Calculated properties

Q: What does r2SCAN+rVV10 give for the (110) surface of Ge₂C (I4₁/amd, #141) (7.4 Å thick)?
A: The E_vac − EF is 5.23 eV.

Q: What does r2SCAN meta-GGA give for PdAs₂ (Pnnm, #58)?
A: The mean Bader basin volume V_Bader of Pd is 17.2 Å3 and the mean Bader basin volume V_Bader of As is 19.6 Å3.

Q: What does HSE06+SOC give for electrons in the conduction band of La₂Te₄O₁₁ (C2/c, #15)?
A: The thermoelectric power (TEP) at 900 K with doping of 1e+18 per cubic centimetre is -751 uV/K, the thermoelectric power (TEP) at 900 K with doping of 1e+19 per cubic centimetre is -553 uV/K, the thermoelectric power (TEP) at 900 K with doping of 1e+20 per cubic centimetre is -355 uV/K and the thermoelectric power (TEP) at 900 K with doping of 1e+21 per cubic centimetre is -162 uV/K.

Q: What does DFT (PBEsol) give for Pb₅SnS₅Se (Pm, #6) (+2% uniaxial deformation along [100], cell otherwise fixed)?
A: The strain energy Es is 2.346 meV atom⁻¹ and the uniaxial stress (+ tensile, − compressive) is 1.537 GPa.

Q: What does r2SCAN meta-GGA give for MnCoAs₂ (Pmc2₁, #26)?
A: The product of resistivity and electron mean free path along the least favourable axis is 45.2 ×10⁻¹⁶ Ω m².

Task: estimate the r2SCAN meta-GGA result for CaMg₃Ag₂ (P6/mmm, #191).
Answer: CIELAB lightness L* 90, color coordinate a* -2, CIELAB yellow-blue coordinate b* 4 and C*ab 4

Q: What does r2SCAN meta-GGA give for BaMg(CO₃)₂ (R3̄, #148)?
A: The Mg NQCC (absolute value) is 0.770 MHz, the highest Mg NQR frequency is 0.231 MHz, the principal component of the electric field gradient at the carbon site is 3.10 ×10²¹ V/m², the ηQ(C) is 0.00, the principal component of the electric field gradient at the oxygen site is 12.2 ×10²¹ V/m² and the ηQ(O) is 1.

Q: What does r2SCAN with HSE06 band edges give for Cd on Cu's site in CuPN2 (I-42d) (in equilibrium with the phases into which the crystal would decompose) (remark: further charges may be stable)?
A: The defect formation energy at the valence band maximum (q = +1) is 0.37 eV and the defect formation energy at the valence band maximum (q = -1) is 7.49 eV.

Q: What does r2SCAN meta-GGA give for Cu2BeSnS4 (I-42m)?
A: The Fröhlich α (electrons) is 0.184, the conduction-band polaron binding energy is 7.6 meV, the electron polaron effective mass is 0.18 m_e, the hole Fröhlich coupling constant is 0.354, the binding energy of the hole polaron is 15 meV and the effective mass of the hole polaron is 0.72 m_e.

Q: What does DFT-LDA give for GaAl₄N₂P₃ (I4̄m2, #119)?
A: The lowest optical phonon frequency at Γ (imaginary shown as negative) is 87.78 cm-1.

Q: What does r2SCAN meta-GGA give for normal spinel MnGa₂O₄?
A: The atomic volume is 10.7 Å³/atom.

Q: What does r2SCAN meta-GGA give for CaMg4S5 (C2/m) (at 600 K)?
A: The median mean free path of heat-carrying phonons is 6.8 nm, the median speed of heat-carrying phonons is 3.6 km/s and the median lifetime of heat-carrying phonons is 1.8 ps.

Task: estimate the r2SCAN meta-GGA result for the (10-10) surface of Al4B6O15 (R3) (ending in 2 O over B3O3 (out of B4O4), Al, B, O, 2 O (out of BO2) and O, from the bulk band edges).
Answer: CBM depth below vacuum 1.36 eV

Q: What does r2SCAN meta-GGA give for Zn6S2SeTe3 (P3m1)?
A: The hole effective mass (harmonic mean over directions) is 0.304 m_e.

Task: estimate the r2SCAN meta-GGA result for Pt9Zn2Sb (P4/mmm).
Answer: Sb 5p electron count per atom (filled states) 3.0 and occupied Sb 5p band center relative to the Fermi level -5.78 eV

Task: estimate the HISS result for Fr3CsPt2H4 (Amm2) (+1.5% biaxial strain in the (100) plane) (remark: without LO-TO splitting).
Answer: ω_max(Γ) 1968 cm-1